Calculated properties

barylite-1O (Be₂BaSi₂O₇), Be vacancy (VBe) by DFT-HSE06 (remark: further charges may be stable) -> transition level ε(+3/+2) measured from the VBM 0.09 eV, transition level ε(+3/+2) measured down from the CBM 7.55 eV, transition level ε(+2/0) measured from the VBM 1.09 eV, transition level ε(+2/0) measured down from the CBM 6.55 eV, transition level ε(0/−2) measured from the VBM 2.21 eV, transition level ε(0/−2) measured down from the CBM 5.43 eV
Zn₇P₁₀ (Fdd2), Si-on-P substitution (SiP), Wyck. 16b, frac. coords. 0.05 0.37 0.6 by DD-RSH-CAM -> transition level ε(+1/0) measured from the VBM 0.38 eV, transition level ε(+1/0) measured down from the CBM 1.69 eV, transition level ε(0/−1) measured from the VBM 0.47 eV, transition level ε(0/−1) measured down from the CBM 1.60 eV
orthorhombic BeSiN₂, N vacancy (VN), 4a (0.08, 0.62, 0.37) by DFT-HSE06 -> transition level ε(+3/+1) measured from the VBM 0.96 eV, transition level ε(+3/+1) measured down from the CBM 5.54 eV, transition level ε(+1/0) measured from the VBM 4.50 eV, transition level ε(+1/0) measured down from the CBM 2.00 eV, transition level ε(0/−1) measured from the VBM 4.89 eV, transition level ε(0/−1) measured down from the CBM 1.61 eV
ordered W₀.₅Mo₀.₅Se₂ (Cmm2), antisite Se on the Mo sublattice (SeMo) by DFT-HSE06 -> transition level ε(+1/0) measured from the VBM 0.30 eV, transition level ε(+1/0) measured down from the CBM 1.20 eV, transition level ε(0/−1) measured from the VBM 0.71 eV, transition level ε(0/−1) measured down from the CBM 0.79 eV, transition level ε(−1/−2) measured from the VBM 1.36 eV, transition level ε(−1/−2) measured down from the CBM 0.14 eV
NbO₅As (P4/n), As vacancy (VAs) by DFT-HSE06 -> transition level ε(−3/−5) measured from the VBM 3.25 eV, transition level ε(−3/−5) measured down from the CBM 1.59 eV
HP3-SiS₂, B-on-Si substitution (BSi) by DFT-HSE06 (remark: further charges may be stable) -> transition level ε(+1/−1) measured from the VBM 1.00 eV, transition level ε(+1/−1) measured down from the CBM 3.20 eV
Cu₃AsS₄ (I4̄2m), Cu vacancy (VCu), 2a (0, 0, 0) by DFT-HSE06 -> transition level ε(0/−1) measured from the VBM 0.03 eV, transition level ε(0/−1) measured down from the CBM 0.70 eV
RuMo2Se4 (P-1), Cl on Se's site, site 2i at 0.28 0.79 0.78 by r²SCAN with HSE06 band edges -> transition level ε(+1/0) measured from the VBM 0.88 eV, transition level ε(+1/0) measured down from the CBM 0.03 eV
quartz-type BAsO₄, antisite As on the B sublattice (AsB) by DD-RSH-CAM (remark: further charges may be stable) -> transition level ε(+2/0) measured from the VBM 4.58 eV, transition level ε(+2/0) measured down from the CBM 4.40 eV
Bi2ZnZrO6 (R3), Zr on Zn's site by DFT-HSE06 (remark: further charges may be stable) -> transition level ε(+2/0) measured from the VBM 3.15 eV, transition level ε(+2/0) measured down from the CBM 1.10 eV
PbFCl-type NdSF, S interstitial (Sᵢ) by r²SCAN with HSE06 band edges (remark: 4f levels left out) -> transition level ε(+2/+1) measured from the VBM 0.65 eV, transition level ε(+2/+1) measured down from the CBM 1.51 eV, transition level ε(+1/0) measured from the VBM 0.70 eV, transition level ε(+1/0) measured down from the CBM 1.45 eV
Ti₂RbBr₉ (P2/c), Tb-on-Rb substitution (TbRb) by r²SCAN+rVV10 with HSE06 band edges (remark: further charges may be stable; 4f levels left out) -> transition level ε(+2/+1) measured from the VBM 1.24 eV, transition level ε(+2/+1) measured down from the CBM 1.45 eV, transition level ε(+1/0) measured from the VBM 2.25 eV, transition level ε(+1/0) measured down from the CBM 0.45 eV